First-principles data

Formula, Symmetry, Functional, Result
La2PbTiO6, R-3, MS0, "volume of the unit cell (hexagonal axes, 30 atoms) 451.4 Å³"
CsKRbLaI6, R3, HSE06, "unit cell volume (hexagonal axes, Z = 3) 1682 Å³"
C13H18N2O6, P-1, r²SCAN+rVV10, unit-cell volume 656.0 Å³; number of formula units Z 2
Sr2NiGaF9, P2_1, PBE+U, unit cell volume (26 atoms) 364.3 Å³
NaFeSe2, C2/c, r²SCAN+rVV10, unit cell volume 380.5 Å³; number of atoms in the cell 16
CaN2, I4/mmm, PET-OMAD-S (machine-learned potential), unit cell volume (Z = 2) 74.11 Å³
ScLaInSn, F-43m, PBEsol, unit cell volume (Z = 4) 412.8 Å³
Pd7Ge, Fm-3m, GFN1-xTB (tight binding), unit-cell volume 490.0 Å³; number of atoms in the cell 32
InB6N7, Fmm2, PET-OMat-S+D3(BJ) (machine-learned potential), unit-cell volume (56 atoms) 541.8 Å³
TaVO5, P4/nmm, r2SCAN, volume of the conventional unit cell (14 atoms) 184.2 Å³
Ag4AuSn, C2, HSE06, volume of the conventional unit cell (12 atoms) 221.9 Å³
BAs, Fmm2, r²SCAN+rVV10, cell volume V (8 atoms) 151.6 Å³
MnPtNi6, P4/mmm, PBEsol, cell volume (8 atoms) 89.86 Å³; volume per atom 11.23 Å³
Mg3Hf2O7, Cmc2_1, r2SCAN, unit-cell volume (Z = 4) 535.3 Å³
Ba8LaYO10, P4, PBEsol, unit-cell volume (20 atoms) 391.3 Å³
HfScZr6Sb4P4, Cm, r2SCAN, unit cell volume 679.9 Å³; number of atoms in the cell 32; volume per atom 21.25 Å³
MgSnS2, P4mm, LDA, unit-cell volume 91.10 Å³; number of atoms in the cell 4
PdAu2Sn2, C2/c, PBEsol, unit cell volume 388.0 Å³; number of atoms in the cell 20
HfNbInC, P-3m1, rVV10, unit cell volume (8 atoms) 137.0 Å³
BiTaO4, Cmmm, PBE, unit-cell volume 174.3 Å³; number of formula units Z 2
Pr3Ga3Ge2O10S3, P-62c, HSEsol, volume of the unit cell (42 atoms) 638.0 Å³; volume per atom 15.19 Å³
SiIn, I-4m2, r2SCAN, unit cell volume 84.87 Å³; number of atoms in the cell 4
HfTi3O8, Pm, PBEsol, volume of the conventional unit cell (12 atoms) 209.0 Å³
Mg4TcIn8Sn3As16, I-4m2, r²SCAN+rVV10, volume of the conventional unit cell (64 atoms) 1748 Å³